{"compound": "ScRuPtSn", "space_group": "I-4m2", "system": "neutral ruthenium-on-scandium antisite (Ru_{Sc}), periodic cell with 32 atoms", "method": "DFT (PBEsol)", "average DOS within approximately ±0.4 eV of the Fermi level [states/eV per atom]": 0.415}
{"compound": "SrCaNi₄Ge₂", "space_group": "P-6m2", "method": "DFT (r2SCAN)", "width of the hyperbolic frequency range [eV]": 0.73, "mean imaginary dielectric constant ε₂ due to interband transitions at wavelengths of 800 to 2500 nm": 8.4}
{"compound": "Hf₂ZrSe₆", "space_group": "C2/m", "method": "r2SCAN+rVV10", "E_above_hull [meV/atom]": 9, "cohesive energy (E_coh) [eV atom⁻¹]": 5.50, "volumetric mass density [g/cm3]": 6.54, "formation energy with SOC [eV atom⁻¹]": -1.543}
{"compound": "lutetium digermanate", "space_group": "P-1", "method": "hybrid DFT (HSE06)", "theoretical smallest direct gap [eV]": 5.55, "theoretical energy gap including spin-orbit interaction [eV]": 5.44}
{"compound": "CuZn5", "space_group": "Amm2", "method": "DFT (r2SCAN)", "copper 3d occupation number per atom": 9.8, "occupied Cu 3d band centre relative to EF [eV]": -3.44, "zinc 3d occupation number per atom": 10, "occupied Zn 3d band centre relative to EF [eV]": -8.03}
{"compound": "Sr2CaPt4Sb3", "space_group": "P-4m2", "method": "DFT (r2SCAN)", "ε1 at 633 nm": -0.95, "ε″(633 nm)": 10}
{"compound": "K5CdF8", "space_group": "I-4", "method": "hybrid DFT (HSE06)", "magnitude of the largest F magnetic moment within atomic spheres [μB]": 0.25}
{"compound": "Fm-3m TaN(100) on Fm-3m Cu(111), fit 2", "method": "r2SCAN+rVV10", "work per unit area to separate the interface into two free surfaces [J/m^2]": 2.27, "shortest interatomic distance across the interface [angstrom]": 2.18, "contact potential difference [eV]": -1.83}